Simulation summary

PBEsol predicts that NpS in Fm-3m has a conventional cell volume of 158.8 Å³ and a number of atoms in the cell of 8. r2SCAN gives TlAl(SO4)2 (anhydrous thallium alum) in P-3m1, No. 164 a conventional cell volume of 173.0 Å³ and a number of atoms in the cell of 12. PBEsol predicts that BaCdF2Cl2 in R-3m has a conventional cell volume (hexagonal axes) of 429.0 Å³ and a number of formula units Z of 3. PBEsol gives Bi3Ti8Hf4Sb in Cm, No. 8 a conventional cell volume of 631.1 Å³ and a number of formula units Z of 2. PBEsol gives ordered Zr0.25Ti0.75N in Cmmm, No. 65 a conventional cell volume (16 atoms) of 159.6 Å³. PBEsol gives K2MoCl6 in Fm-3m a conventional cell volume (36 atoms) of 919.7 Å³. MACE-MPA-0 (machine-learned potential) gives AcLaTl2SeS3 in Pm a conventional cell volume of 253.7 Å³ and a number of formula units Z of 1. r2SCAN predicts that Al2AgAsSe2 in I-4m2, No. 119 has a conventional cell volume (Z = 2) of 289.1 Å³ and a volume per atom of 24.09 Å³. r2SCAN+SOC predicts that ordered CaCuSb0.5As0.5 in Imma, No. 74 has a conventional cell volume (24 atoms) of 509.1 Å³. r2SCAN+rVV10 predicts that Cd3Te2Se in Imm2, No. 44 has a conventional cell volume (12 atoms) of 388.9 Å³. r2SCAN predicts that NbTaAg2O6 in P2_12_12, No. 18 has a conventional cell volume of 486.4 Å³ and a number of formula units Z of 4. r2SCAN+rVV10 gives Cs2RbAs in P63/mmc a conventional cell volume (8 atoms) of 358.2 Å³ and a volume per atom of 44.77 Å³. PBEsol gives Cs4Na4PoTe3 in I4mm a conventional cell volume of 952.6 Å³ and a number of formula units Z of 2. r2SCAN predicts that AlWGe in I4mm, No. 107 has a conventional cell volume of 89.94 Å³ and a number of atoms in the cell of 6. r2SCAN gives Ge9Si in I-4m2 a conventional cell volume of 451.7 Å³, a number of formula units Z of 2 and a volume per atom of 22.59 Å³. r2SCAN+rVV10 gives CsCrO3Cl in P21/c a conventional cell volume of 518.4 Å³ and a number of formula units Z of 4.